Calculated properties

Formula & Symmetry & Functional & Result \\
\hline
ZnAsP & I2$_1$2$_1$2$_1$ & DFT-LDA & volume of the unit cell (12 atoms) 227.1 Å³; volume per atom 18.92 Å³ \\
δ-GaSe & P63mc & PBE+D3 & unit cell volume (Z = 8) 403.0 Å³ \\
Na$_2$MnGe$_3$O$_9$ & P6$_3$/m & PBE+U & volume of the unit cell 403.2 Å³; number of formula units Z 2 \\
TiPt$_6$Sn & P4/mmm & TM & volume of the conventional unit cell 123.9 Å³; number of formula units Z 1; volume per atom 15.49 Å³ \\
ordered InSb$_{0.75}$P$_{0.25}$ & P$\bar{4}$3m & DFT-LDA & cell volume 250.8 Å³; number of atoms in the cell 8 \\
Cu$_8$AgAu & P2/m & PET-OMat-S (machine-learned potential) & unit cell volume (10 atoms) 132.6 Å³ \\
CrRh$_4$Ir & Cmmm & r2SCAN meta-GGA & unit cell volume (Z = 2) 163.7 Å³; volume per atom 13.64 Å³ \\
CrMoCl6 & R3 & r2SCAN+rVV10 & unit-cell volume (hexagonal axes) 556.1 Å³; number of formula units Z 3; volume per atom 23.17 Å³ \\